* BeSbF5 (space group P2_1): r2SCAN cell volume V 223.4 Å³, number of formula units Z 2
* Y5Co2Au (space group I4/mcm): r2SCAN cell volume V 763.5 Å³, number of atoms in the cell 32
* Ta2O5 (space group Cmmm): MACE-MPA-0 (machine-learned potential) cell volume V 198.8 Å³, number of formula units Z 2
* AgAu2In (space group F-43m): PBEsol cell volume V 286.1 Å³, number of formula units Z 4
* CaSO4 (space group F-43m): WC cell volume V (Z = 4) 609.4 Å³
* Mg8HgCd3Zn4S16 (space group I-4m2): r²SCANh cell volume V 1436 Å³, number of formula units Z 2
* AgCuGaF6 (space group C2/c): r²SCAN+U cell volume V (36 atoms) 487.4 Å³
* PdGa (space group P2_13): r2SCAN cell volume V 118.0 Å³, number of formula units Z 4, volume per atom 14.75 Å³
* Ga2AlN2As (space group P3m1): r²SCAN+D3(BJ) cell volume V 84.94 Å³, number of formula units Z 1, volume per atom 14.16 Å³
* LaRh2Ge (space group Cmcm): r2SCAN cell volume V (16 atoms) 313.3 Å³
* Bi2OS2 (space group P4/nmm): HSE06+D3(BJ) cell volume V (Z = 2) 208.4 Å³
* Cd7P10 (space group Fdd2): r2SCAN cell volume V (Z = 8) 2973 Å³, volume per atom 21.86 Å³
* AlB2-type ZrB2: LDA cell volume V 29.50 Å³, number of atoms in the cell 3
* C20H18 (space group C2): r²SCAN+D4 cell volume V 670.5 Å³, number of atoms in the cell 76
* La2CuInSe4 (space group Cmcm): r²SCAN+rVV10 cell volume V 898.9 Å³, number of formula units Z 4
* BeAg2GeS4 (space group I-42m): PBEsol cell volume V 307.0 Å³, number of atoms in the cell 16